Task: estimate the DFT-r2SCAN result for amorphous Te0.53Ge0.27As0.2 (remark: a learned potential made the glass).
Answer: static dielectric constant 25.352

Q: What does DFT-r2SCAN give for amorphous As0.29Ge0.28Te0.23Se0.2 (remark: a learned potential made the glass)?
A: The static dielectric constant is 17.360.

Task: estimate the DFT-r2SCAN result for amorphous Ti0.58Ta0.42O2.21 (remark: a learned potential made the glass).
Answer: static dielectric constant 24.231

Task: estimate the DFT-r2SCAN result for amorphous Si-N (24 at.% N, balance Si, 2.488 g/cc) (remark: a learned potential made the glass).
Answer: static dielectric constant 16.066

Task: estimate the DFT-r2SCAN result for amorphous Si0.71B0.29O1.86 (remark: a learned potential made the glass).
Answer: static dielectric constant 3.660

Task: estimate the DFT-r2SCAN result for amorphous silicon calcium oxynitride (Ca/(Si+Ca) = 0.26, N/(N+O) = 0.35) (remark: a learned potential made the glass).
Answer: static dielectric constant 7.841

Q: What does DFT-r2SCAN give for amorphous In0.56Mg0.21Ga0.16Sn0.07O1.43 (remark: a learned potential made the glass)?
A: The static dielectric constant is 14.6.

Task: estimate the DFT-r2SCAN result for amorphous silicon boron oxynitride (B/(Si+B) = 0.21, N/(N+O) = 0.11) (remark: a learned potential made the glass).
Answer: static dielectric constant 4.01

Task: estimate the DFT-r2SCAN result for amorphous silicon magnesium strontium boron oxynitride (Mg/(Si+Mg+Sr+B) = 0.29, Sr/(Si+Mg+Sr+B) = 0.12, B/(Si+Mg+Sr+B) = 0.05, N/(N+O) = 0.25) (remark: a learned potential made the glass).
Answer: static dielectric constant 8.094

Q: What does DFT-r2SCAN give for amorphous O-In (40 at.% In, balance O) (remark: a learned potential made the glass)?
A: The static dielectric constant is 15.31 and the high-frequency dielectric constant is 4.63.

Q: What does DFT-r2SCAN give for amorphous Hf0.91Te0.09Ox (remark: a learned potential made the glass)?
A: The static dielectric constant is 17.8.

Q: What does DFT-r2SCAN give for amorphous Ta0.78Zr0.22O2.39 (remark: a learned potential made the glass)?
A: The static dielectric constant is 19.353.